Computed values

At the r2SCAN + spin-orbit coupling level, electrons in As2Te5 (C2/m) (remark: The undoped crystal's own electrons and holes change the coefficient by 10 μV/K or more up to 10²⁰ per cm³ at 300 K, up to 10²⁰ at 600 K and up to 10²⁰ at 900 K, and the second set's often at heavier doping and lower temperature too. Those values, of which some even have their sign reversed, hang on the overlap, and on giving electrons and holes the same relaxation time. r2SCAN can close a real gap. HSE06 gives these bands no gap) shows a thermoelectric power at 600 K and a carrier density of 1e+18 cm⁻³ of -4 μV/K, a thermoelectric power at 600 K and a carrier density of 1e+19 cm⁻³ of -12 μV/K, a thermoelectric power at 600 K and a carrier density of 1e+20 cm⁻³ of -77 μV/K and a thermoelectric power at 600 K and a carrier density of 1e+21 cm⁻³ of -61 μV/K.

According to DFT-r2SCAN, orthorhombic MnNiGe (Pnma) has an elastic constant C44 of 53.2 GPa, an elastic constant C55 of 57.1 GPa and an elastic constant C66 of 69.3 GPa.

At the r2SCAN+rVV10 level, Fr2NaTbI6 (Fm-3m) shows a shortest Tb–I bond length of 3.00 Å, a shortest Na–I bond length of 3.07 Å and a shortest Fr–I bond length of 4.29 Å.

According to DFT-HSE06, the (100) surface plane of β-K2SO4-type Ba2SiO4 (Ba termination above 3 O, Si and BaO, from the bulk band edges) has a surface ionization potential of 6.04 eV.

According to DFT-r2SCAN, Pd4Zn3 (R-3) has a magnetization M of 0.00 Bohr magnetons per atom.

According to HSE06 + spin-orbit coupling, 3R-GaSe has an undoped conductivity σ along lattice vector a divided by scattering time τ at 900 K of 7.6e-05 ×10¹⁸ per Ω m s.

According to DFT-r2SCAN, SrMg2Au (Cmcm) has a Sr 4d projected DOS at the Fermi level (states/eV per Sr atom) of 0.80 and an Au 5d projected DOS at the Fermi level (states/eV per Au atom) of 0.042.

According to MACE-MPA-0 (machine-learned potential), CaF2-type NiSi2 (under biaxial strain of +2.25% in the (110) plane, other dimensions fixed) has a lowest optical phonon frequency at Γ (imaginary shown as negative) of 233.5 cm^-1.

According to DFT-HSE06, Ca3VCl8 (R-3m) has a largest unsigned sphere-projected magnetic moment among vanadium sites of 2.54 Bohr magnetons.

According to DFT-r2SCAN, hexagonal Ni3Sn has a (1/ρ)(dρ/dT) at 300 K of 0.37 % per K, a resistivity ρ at T = 77 K of 1.7 μΩ·cm, an electrical resistivity ρ at 300 K of a 8 nm wire oriented along the most favourable of the three axes of 14 μΩ·cm, a 300 K current-weighted mean free path of conduction electrons of 12 nm, a τ_Drude (300 K) of 26 fs and an electronic thermal conductivity κe at 300 K estimated using the Wiedemann-Franz law of 64 W/m·K.

According to r2SCAN+rVV10, BaSrSiS4 (P2_1/m) has a 5p-projected electron count per Ba site in the occupied bands of 6.0, a barycentre of the filled part of the Ba 5p band referenced to the valence band edge Ev of -12.01 eV, a 3p-projected electron count per Si site in the occupied bands of 2.3, a 3p-projected electron count per S site in the occupied bands of 5.1 and a barycentre of the filled part of the S 3p band referenced to the valence band edge Ev of -1.76 eV.

At the r2SCAN with HSE06 band edges level, a N-on-P substitution in pseudocubic Si3P4 (P-43m) (under the most favorable growth conditions for the defect) shows a defect formation energy ΔHD,q (q = +1, EF = EV) of 1.85 eV and a defect formation energy ΔHD,q (q = 0, EF = EV) of 1.68 eV.

According to r2SCAN+U, NiPd(BO3)2 (R-3) has a mean Ni spin magnetic moment including the spin polarization it induces of 2 Bohr magnetons.

At the MACE-MPA-0 (machine-learned potential) level, Ba3Sc2ZrO9 (P-3m1) (+4.5% biaxial strain in the (11-20) plane) shows a lowest optical phonon frequency at Γ (imaginary shown as negative) of 47.95 cm^-1.

At the DFT-r2SCAN level, Sr8Ga2Sn (C2/m) shows a heat of formation of -0.35 eV per atom.

At the HSE06+D3 level, IrSF (P3m1) (at 4 GPa) shows a calculated energy band gap of 2.16 eV.

At the DFT-r2SCAN level, Fe4Ni (Fmmm) shows a mean Fe Bader volume of 11.5 Å^3 and a mean Ni Bader volume of 11.7 Å^3.

According to DFT-r2SCAN, Bi2PtO4 (P4/ncc) has a density of states at the Fermi level with spin-orbit coupling of 0.17 per eV per atom.

At the r2SCAN+rVV10 level, C16H22N8NiO10 (P-1) shows an energy separation to the next valence band of the same spin of 0.13 eV and an energy distance to the opposite-spin VBM of 0.06 eV.

According to DFT-r2SCAN, SrPt4ZnSb (R-3) has a R at λ = 450 nm of 54 %, a R at λ = 550 nm of 61 %, a R at λ = 633 nm of 59 % and a R at λ = 650 nm of 59 %.

At the r2SCAN + spin-orbit coupling level, C12H8INO2 (Fdd2) shows a r2SCAN band gap with spin-orbit coupling of 1.83 eV.

According to DFT-r2SCAN, Ba4Cu3O6Se (Im-3m) has a heat of formation of -1.94 eV per atom.

According to DFT-r2SCAN, Zr3TiN (C2/m) has an atomic volume of 18.5 A^3/atom.

According to DFT-r2SCAN, Y5Ag2In4 (Pbam) has a heat of formation of -0.54 eV per atom.

According to r2SCAN with HSE06 band edges, a vanadium vacancy defect in Ba2VN3 (Cmce) (remark: further charges may be stable) has an E(3+/1+) - E_VBM of 0.62 eV and an E_CBM - E(3+/1+) of 1.78 eV.

At the r2SCAN+U level, KBa2CeF8 (I-4m2) shows a depth of the other spin channel's band edge below the valence band maximum of 4.32 eV and an energy separation between the spin-up and spin-down conduction band minima of 0.84 eV.

According to HSE06 with spin-orbit coupling, Sb4Se3 (R-3m) has a HSE06+SOC band gap of 0.08 eV, an E_inv (HSE06, negative for inverted bands) of -1.23 eV and a HSE06 topological band gap of 0.08 eV.

According to r2SCAN+rVV10 with HSE06 band edges, InP(110) (F-43m) with a Gd2Sn2O7(110) (Fd-3m) overlayer (remark: 4f levels left out) has a valence-band offset (Gd2Sn2O7 minus InP) of -2.10 eV and a conduction-band offset (Gd2Sn2O7 minus InP) of 1.07 eV.

At the DFT-r2SCAN level, Nb12PtSn3 (Pmmm) shows a first-neighbor distance r(Nb–Nb) of 2.47 Å, a shortest Nb–Pt bond length of 2.90 Å and a shortest Nb–Sn bond length of 2.91 Å.

At the r2SCAN+rVV10 with HSE06 band edges level, a N-on-Te substitution in Ga2GeTe (I-42d) (under the most favorable growth conditions for the defect) shows a formation energy (EF = Eg/2) of 2.03 eV.

At the DFT-r2SCAN level, Ni3Cu (P-6m2) shows a first-neighbor distance r(Ni–Ni) of 2.46 Å and a first-neighbor distance r(Cu–Cu) of 2.47 Å.

According to r2SCAN + spin-orbit coupling, W3MoTe6Se2 (P-6m2) has a r2SCAN band gap with spin-orbit coupling of 0.13 eV.